Calculated properties

We ran HSE06 on C$_{16}$H$_{16}$FN$_{3}$O$_{4}$ in P$\bar{1}$ and found that its calculated band gap is 3.66 eV.
We ran AM05 on L21 TiCu$_{2}$Al (uniaxial ε_[110] = +3%, ε$_{⊥}$ = 0) and found that its calculated band gap is 0.00 eV.
When Mg$_{2}$CdSe$_{3}$ in Cmc2$_{1}$ is calculated with HSEsol, the calculated band gap is 2.88 eV.
We ran r²SCAN on Co$_{2}$PdPt$_{5}$ in I4/mmm and found that its calculated band gap is 0.00 eV.
We ran HSE06 on Cu2MgSnSe4 in I-4 and found that its calculated band gap is 0.97 eV.
We ran r2SCAN+rVV10 on Cd31CmPTe23S8 in Cm and found that its calculated band gap is 1.07 eV.
When KNaCdO2 in C2/m is calculated with r²SCAN, the calculated band gap is 1.21 eV.
When MnAgTl$_{2}$Te$_{4}$ in I$\bar{4}$2m is calculated with HSE06, the calculated band gap is 0.00 eV.
When La$_{5}$Pt$_{2}$O$_{12}$ in C2/m is calculated with HSE06, the calculated band gap is 0.51 eV.
We ran r²SCAN on PtNi$_{2}$Ga(100) surface in I$\bar{4}$m2 (thickness t = 7.5 Å) and found that its calculated band gap is 0.00 eV.
We ran evGW0@r2SCAN on BaP2O4H4 in Ccce (-0.5% uniaxial strain along [001]) and found that its calculated band gap is 8.00 eV.
When SnTa$_{3}$(PO$_{4}$)$_{6}$ in R3 is calculated with HSE06, the calculated band gap is 0.85 eV.
We ran GGA-PBEsol on Sr$_{2}$GaP$_{2}$O$_{8}$F$_{2}$ in P2$_{1}$/c and found that its calculated band gap is 0.00 eV.
We ran HSE06 on Y$_{2}$FePt$_{4}$Ge$_{3}$ in P$\bar{4}$m2 and found that its calculated band gap is 0.00 eV.
We ran HSE06 on C14H16CdCl4N2 in P21/c and found that its calculated band gap is 3.40 eV.
We ran r²SCAN on MgAgAlTe3 in Cm and found that its calculated band gap is 1.20 eV.